tetragonal Zr₂MoCu (#123)
functional: WC
N(E) within ~0.2 eV of EF: 0.910 states/eV per atom
avg. Fermi velocity vF: 3.587 10⁵ m/s

rhombohedral NaYbSe₂ (#166)
functional: DFT (r2SCAN)
ε″ (interband, 3 eV): 0.79
ε″ (interband, 5 eV): 4.0

rock-salt CaSe (Fm-3m)
functional: r²SCAN+rVV10 and r²SCAN
frequency of the strongest IR mode: 186 1/cm
integrated intensity of the strongest infrared absorption band: 596 km/mol
ΣI_IR: 596 km/mol
highest polar longitudinal optical phonon frequency: 269 1/cm
measured: zone-centre LO phonon 220 cm⁻¹

monoclinic FeSb₃(PO₄)₄ (#6)
functional: r²SCAN+U
n(Fe 3d) per atom summed over filled states: 5.6
normalized first moment of the occupied Fe 3d projected density of states about the VBM: -7.32 eV
n(Sb 5s) per atom summed over filled states: 1.7
normalized first moment of the occupied Sb 5s projected density of states about the VBM: -6.48 eV
n(Sb 5p) per atom summed over filled states: 1.3
normalized first moment of the occupied Sb 5p projected density of states about the VBM: -5.33 eV

monoclinic Cd₄Zn₂Se₅Te (#8), V_Zn[0] defect (next to 2 Se and 2 Te), 36-atom cell, from the pure elements
functional: DFT-PBEsol
defect formation energy: 2.79 eV

monoclinic Rb₃Mg₂PaSe₆ (#12)
functional: r²SCAN + spin-orbit coupling
hole-band spin splitting: 0.00 meV
coefficient α of the SOC-induced valence-band spin splitting: 0.00 eV Å
conduction band spin-splitting energy: 0.00 meV
spin-splitting parameter α of the conduction band: 0.00 eV Å

Hf3Pt12Ga (P4/mmm)
functional: DFT (r2SCAN)
mean Bader charge on hafnium atoms: 2.00 e
mean Bader charge on platinum atoms: -0.58 e
mean Bader charge on gallium atoms: 0.94 e

tetragonal CmTeCl (#129)
functional: r²SCAN+rVV10
phonon free energy at 50 K: 22 meV atom⁻¹
phonon free energy at 100 K: 16 meV atom⁻¹
phonon free energy at 200 K: -10 meV atom⁻¹
phonon free energy at 298 K: -48 meV atom⁻¹
phonon free energy at 600 K: -207 meV atom⁻¹
phonon free energy at 1000 K: -478 meV atom⁻¹

tetragonal ZnIn₂SiN₄ (#121)
functional: DFT-PBEsol
remark: doubtful
ε∞ (isotropic average): 6.692
directionally averaged long-wavelength refractive index: 2.587

ε1-Cu3Ge (Pmmn)
functional: BEEF-vdW
remark: doubtful: it includes the strain energy of another functional's geometry
formation energy from the elements: 0.03 eV atom⁻¹

PtAgSn2 (P-3m1)
functional: DFT (r2SCAN)
n(Pt 5d) per atom summed over filled states: 9.1
centroid of the occupied Pt 5d PDOS (EF = 0): -3.72 eV
n(Ag 4d) per atom summed over filled states: 9.8
centroid of the occupied Ag 4d PDOS (EF = 0): -5.17 eV
n(Sn 5s) per atom summed over filled states: 1.6
centroid of the occupied Sn 5s PDOS (EF = 0): -7.32 eV

trigonal GeAs₄Te₇ (#164), V_As defect, site 2d at 1/3 2/3 0.16, in the growth that favours it most
functional: r²SCAN+rVV10 with HSE06 band edges
E_f(q = +1, EF = E_VBM): 0.40 eV
E_f(q = 0, EF = E_VBM): 0.22 eV
E_f(q = -1, EF = E_VBM): 0.22 eV
E_f(q = -2, EF = E_VBM): 0.22 eV
E_f(q = -3, EF = E_VBM): 0.23 eV

monoclinic TlTi₂Cl₆ (#12)
functional: r²SCAN+U+rVV10 shifted to the HSE06 gap
index of refraction along b at a wavelength of 589 nm: 1.33
refractive index (589 nm, nearly ⊥ bc plane): 1.91
index of refraction at 589 nm for light polarized 7° from the c-axis: 1.98

orthorhombic TiCuAl (#63)
functional: DFT (r2SCAN)
mean Bader charge on titanium atoms: 1.01 e
mean Bader charge on copper atoms: -1.29 e
mean Bader charge on aluminum atoms: 0.27 e

orthorhombic Zr₅Sb (#65)
functional: DFT (r2SCAN)
ε″ (interband, 3 eV): 15
ε″ (interband, 5 eV): 9.2

orthorhombic Y₂Zn₃Si (#25)
functional: DFT (r2SCAN)
σ_abs/V for a small spherical nanoparticle in water at λ = 400–700 nm: 23 μm²/μm³
σ_abs/V for a small spherical nanoparticle in water at λ = 700–1350 nm: 7.6 μm²/μm³